Calculated properties

1. tetragonal AgInMn$_2$Te$_4$ (I$\bar{4}$2m): r2SCAN+rVV10 and PBEsol+U max. thickness-shear k² 0.2 %, maximum effective transverse piezoelectric stress constant of a clamped thin film 0.07 C/m2, maximum thin-film energy harvesting figure of merit 0.05 GPa
2. monoclinic Cu$_2$HgSSe$_3$Si (Cm): r2SCAN meta-GGA max. thickness-shear k² 4.6 %, maximum effective transverse piezoelectric stress constant of a clamped thin film 0.60 C/m2, maximum thin-film energy harvesting figure of merit 2.6 GPa